r²SCAN gives CaMgSe2 (space group #123) a C_v(50 K) of 34.4 J/(mol K), a C_v(100 K) of 68.8 J/(mol K), a C_v(200 K) of 89.6 J/(mol K), a C_v(298 K) of 94.8 J/(mol K), a C_v(600 K) of 98.4 J/(mol K) and a C_v(1000 K) of 99.2 J/(mol K).